Within DFT (r2SCAN), Fr2NaCdF6 (Fm-3m) is found to have a μ_0M_s of 0.063 T and a spin polarization at the Fermi level of -100 %.

Within MACE-MPA-0 (machine-learned potential), NaHgSbS4 (I-4) (remark: without LO-TO splitting) is found to have a top zone-centre optical mode of 364 cm-1.

Within r²SCAN+rVV10, C2H2AgN7O4 (P212121) is found to have a 4d orbital population per Ag atom (occupied states) of 9.9, a barycentre of the filled part of the Ag 4d band referenced to the valence band edge Ev of -1.26 eV, a 2p orbital population per C atom (occupied states) of 2.6, a barycentre of the filled part of the C 2p band referenced to the valence band edge Ev of -5.48 eV, a 2p orbital population per O atom (occupied states) of 4.5 and a barycentre of the filled part of the O 2p band referenced to the valence band edge Ev of -3.55 eV.

Within DFT (r2SCAN), YScNi2Si4 (Amm2) is found to have an optical absorption per unit volume of a small spherical particle in water between 400 and 700 nm of 14 μm²/μm³ and an optical absorption per unit volume of a small spherical particle in water between 700 and 1350 nm of 7.4 μm²/μm³.

Within r²SCAN+U, Ba2Ti6O13 (C2/m) is found to have an avg. Bader vol. (Ba) of 23.7 Å3, an avg. Bader vol. (Ti) of 7.3 Å3 and an avg. Bader vol. (O) of 13.6 Å3.

Within DFT (r2SCAN), PuTa3O10 (Fddd) is found to have an abs(m_spin) on Pu (SOC) of 2.42 Bohr magnetons and a total spin mag. moment incl. SO coupling of 2.91 μB per formula unit.

GeSi2O6 (C222) ((001) plane strained biaxially by +1.6%, remaining dimensions unchanged) was studied in DFT (r2SCAN), where its average nearest-neighbor distance ⟨dNN⟩ equals 1.634 Å, its shortest center-to-vertex distance in the Si coordination polyhedron equals 1.620 Å and its maximum first-shell bond length around silicon equals 1.622 Å.

V2CoNiIr2Al2 (P-4m2) was studied in DFT (r2SCAN), where its heat of formation equals -0.64 eV/atom.